Formula; Symmetry; Functional; Result
monoclinic niobium cobalt silicide (Nb4Co9Si4); P2_1/m; the learned potential PET-OMATPES, at its own relaxed structure and not DFT's; "mean atomic volume of the MLFF-optimized structure 12.69 A^3/atom; MLIP formation energy (MLIP-relaxed structures) -0.384 eV per atom; MLIP energy above competing phases (MLIP-relaxed structures) 93 meV per atom"
tetragonal YHf2Rh3 intermetallic; P4/mmm; r2SCAN; computed energy gap including spin-orbit interaction 0.00 eV
triclinic C16H12N2S4; P-1; r2SCAN+rVV10; "average Bader volume per C atom 9.9 Å3; average Bader volume per H atom 6.5 Å3; average Bader volume per N atom 13.0 Å3; average Bader volume per S atom 27.8 Å3"
rhombohedral LuOH; R-3m; HSE06; "lattice parameter a 3.683 Å; unit cell dimension c 18.10 Å; density 8.996 g/cm³; mean nearest-neighbor separation 2.202 Å; mean interatomic distance between hydrogen and its 10 nearest neighbouring atoms 2.448 Å"